Calculated properties

Sr₄Bi₂O (I4mm, #107); r²SCAN with spin–orbit coupling (remark: The undoped crystal's own electrons and holes change the coefficient by 10 μV/K or more up to 10¹⁸ per cm³ at 900 K, and the second set's often at heavier doping and lower temperature too. Those values hang on the gap, and on giving electrons and holes the same relaxation time. r2SCAN usually makes a gap too narrow. HSE06 gives these bands a gap of 0.88 eV); intrinsic Seebeck coefficient at 600 K with DOS scattering: -279 μV/K; intrinsic Seebeck coefficient at 900 K with DOS scattering: -205 μV/K